Simulation summary

Formula & Symmetry & Method & Unit cell volume [Å³] & Number of atoms in the cell \\
\hline
rock salt TaC & #225 & r2SCAN meta-GGA & 88.85 & 8 \\